Computed values

MgLiBN2 (space group I-4m2); r2SCAN; unit cell volume (Z = 2): 125.2 Å³
MgCuAl4 (space group C2/m); EAM (force field); unit cell volume: 199.5 Å³; number of atoms in the cell: 12
WZr2HfBr12 (space group R-3m); PET-MAD-S 1.6 (machine-learned potential); unit cell volume (hexagonal axes): 1723 Å³; number of formula units Z: 3
Cu2ScNaCl6 (space group R-3); BEEF-vdW; unit cell volume (hexagonal axes, Z = 3): 728.3 Å³; volume per atom: 24.28 Å³
Ga8Sb3As5 (space group I-4m2); PBEsol; unit cell volume (32 atoms): 794.6 Å³
Zn9CaSr2 (space group C2/m); r2SCAN; unit cell volume (Z = 2): 472.2 Å³
PtAg8 (space group I4/mmm); MACE-MPA-0 (machine-learned potential); unit cell volume: 317.5 Å³; number of atoms in the cell: 18
Bi2SbS2 (space group C2/m); CHGNet 0.3.0 (machine-learned potential); unit cell volume: 592.1 Å³; number of atoms in the cell: 20
VTaC (space group P-3m1); PBEsol; unit cell volume (6 atoms): 73.25 Å³
SiGeC3 (space group Cm); PBEsol; unit cell volume: 202.7 Å³; number of formula units Z: 4
Pd4Ni4Pt (space group I4/mmm); r2SCAN; unit cell volume (18 atoms): 238.2 Å³
Zn3Al2O6 (space group Cm); PBE; unit cell volume: 239.3 Å³; number of atoms in the cell: 22
CaZrSe3 (space group Pnma); PET-OMAD-S (machine-learned potential); unit cell volume: 476.3 Å³; number of atoms in the cell: 20
PtLaSb (space group P63/mmc); PBE; unit cell volume (Z = 2): 154.4 Å³; volume per atom: 25.73 Å³
Al3Pt4Ge (space group R3); PBEsol; unit cell volume (hexagonal axes, 24 atoms): 351.8 Å³; volume per atom: 14.66 Å³
Ga4Cu3PdY2 (space group P-4m2); HSE12s; unit cell volume (10 atoms): 175.0 Å³
InFeCuO4 (space group P2/m); r²SCAN+U; unit cell volume (14 atoms): 163.7 Å³
Ni3Cu3V2 (space group Pmmm); PET-OMat-S (machine-learned potential); unit cell volume (Z = 1): 96.42 Å³
AlPt3La2Ge4 (space group P-4m2); r2SCAN; unit cell volume (Z = 1): 195.7 Å³
Co8PN (space group P-42m); PBEsol; unit cell volume (Z = 1): 111.4 Å³
B2PSb (space group P3m1); r2SCAN; unit cell volume (16 atoms): 236.9 Å³
Sr2Ga3Si4 (space group P21/m); r2SCAN; unit cell volume: 790.2 Å³; number of formula units Z: 4
HgMn2Si (space group P4/mmm); PBE; unit cell volume (4 atoms): 56.99 Å³
MnV2O5 (space group Cmcm); r²SCAN+U; unit cell volume (Z = 4): 365.8 Å³